We ran G₀W₀@r2SCAN on Cs3PO2S2 (Pnma, no. 62) (gap: G0W0) and found that its calculated smallest direct gap from G₀W₀, neglecting the electron–hole interaction is 5.63 eV. When Mg2ScTaO6 (R3) (gap: G0W0) is calculated with G₀W₀@r2SCAN, the calculated smallest direct gap from G₀W₀, neglecting the electron–hole interaction is 7.12 eV.